Computed values

compound & space group & system & theory & result \\
\hline
Mo3S5Se3Ti & Cm & nitrogen atom occupying a selenium lattice site (N_Se) (site 2 of 3), 1 out of 6 & r2SCAN meta-GGA & DOS within ~0.4 eV of E_F 0.336 states/eV per atom \\
BaCo2Sb2 & Fmmm & - & r2SCAN meta-GGA & DOS within ~0.4 eV of E_F 0.676 states/eV per atom; spin polarisation of the electronic states near the Fermi level -17.22 %; largest on-site spin moment 1.097 Bohr magnetons \\
Ni3Sn-type InNi3 & - & gold atom occupying a nickel lattice site (Au_Ni), 1 out of 18 & r²SCAN+rVV10 & DOS within ~0.4 eV of E_F 0.823 states/eV per atom; largest on-site spin moment 0.388 Bohr magnetons \\
Hf4S3Se4Te & P3m1 & - & DFT-LDA & DOS within ~0.4 eV of E_F 0.188 states/eV per atom \\